Calculated properties

Task: estimate the r²SCAN result for Cu(HSO₄)₂ (copper(II) hydrogen sulfate) (P2₁/c, monoclinic).
Answer: site-projected magnetic moment of Cu 0.74 μ_B

Q: What does r²SCAN give for B19 VPt (Pmma)?
A: The E_f is -0.68 eV/atom.